Calculated properties

CaPt4Sn2 (P4_2/mnm), 119Sn Mössbauer spectrum by r²SCAN => tin isomer shift referenced to SnO2 or CaSnO3 1.54 mm/s, Mössbauer quadrupole splitting of tin -1.13 mm/s, Vzz(Sn) 13.6 ×10²¹ V/m², η of the EFG at Sn 0.10
La12Pd5Sn (Immm), 119Sn Mössbauer spectrum by r²SCAN => tin isomer shift referenced to SnO2 or CaSnO3 1.82 mm/s, Mössbauer quadrupole splitting of tin -0.52 mm/s, Vzz(Sn) 5.67 ×10²¹ V/m², η of the EFG at Sn 0.82
Y3RhPt2AlSn2 (Amm2), 119Sn Mössbauer spectrum by r²SCAN => tin isomer shift referenced to SnO2 or CaSnO3 1.71 mm/s, Mössbauer quadrupole splitting of tin 0.41 mm/s, Vzz(Sn) -4.73 ×10²¹ V/m², η of the EFG at Sn 0.54
Zr4SnSiC2 (P-6m2), 119Sn Mössbauer spectrum by r²SCAN => tin isomer shift referenced to SnO2 or CaSnO3 2.07 mm/s, Mössbauer quadrupole splitting of tin 2.64 mm/s, Vzz(Sn) -31.9 ×10²¹ V/m², η of the EFG at Sn 0.00
Sr2MgSnS5 (Cmc21), 119Sn Mössbauer spectrum by r²SCAN => tin isomer shift referenced to SnO2 or CaSnO3 1.35 mm/s, Mössbauer quadrupole splitting of tin 0.55 mm/s, Vzz(Sn) -5.99 ×10²¹ V/m², η of the EFG at Sn 0.80
La5InSn2 (I4/mcm), 119Sn Mössbauer spectrum by r²SCAN => tin isomer shift referenced to SnO2 or CaSnO3 1.84 mm/s
Sr5Ga2Sn (I4/mcm), 119Sn Mössbauer spectrum by r²SCAN => tin isomer shift referenced to SnO2 or CaSnO3 1.87 mm/s, Mössbauer quadrupole splitting of tin -0.03 mm/s, Vzz(Sn) 0.33 ×10²¹ V/m², η of the EFG at Sn 0.00
V4SnSiC2 (P-6m2), 119Sn Mössbauer spectrum by r²SCAN => tin isomer shift referenced to SnO2 or CaSnO3 1.93 mm/s, Mössbauer quadrupole splitting of tin 2.16 mm/s, Vzz(Sn) -26.0 ×10²¹ V/m², η of the EFG at Sn 0.00
CuSn2S4 (Fd-3m), 119Sn Mössbauer spectrum by r²SCAN => tin isomer shift referenced to SnO2 or CaSnO3 2.09 mm/s, Mössbauer quadrupole splitting of tin 0.08 mm/s, Vzz(Sn) -0.95 ×10²¹ V/m², η of the EFG at Sn 0.00
Sn2GeAsP2 (Fmm2), 119Sn Mössbauer spectrum by r²SCAN => tin isomer shift referenced to SnO2 or CaSnO3 2.28 mm/s, Mössbauer quadrupole splitting of tin 0.25 mm/s, Vzz(Sn) -2.91 ×10²¹ V/m², η of the EFG at Sn 0.55
CsSnPO4 (Pnma), 119Sn Mössbauer spectrum by r²SCAN => tin isomer shift referenced to SnO2 or CaSnO3 3.08 mm/s, Mössbauer quadrupole splitting of tin 1.99 mm/s, Vzz(Sn) -24.0 ×10²¹ V/m², η of the EFG at Sn 0.04
Zr5Sn3Ge (P6_3/mcm), 119Sn Mössbauer spectrum by r²SCAN => tin isomer shift referenced to SnO2 or CaSnO3 1.70 mm/s, Mössbauer quadrupole splitting of tin 0.91 mm/s, Vzz(Sn) -10.0 ×10²¹ V/m², η of the EFG at Sn 0.80